Within r²SCAN, Li3VO4 (space group Pmn21) is found to have an E above hull of 0.0 meV atom⁻¹, a cohesive energy of 5.15 eV atom⁻¹ and a ρ of 2.69 g/cm^3.
Within r²SCAN, PbLaO2Cl (space group P21/m) is found to have an E above hull of 24 meV atom⁻¹, a cohesive energy of 5.33 eV atom⁻¹, a ρ of 6.05 g/cm^3 and a spin-orbit-corrected formation energy per atom of -2.529 eV atom⁻¹.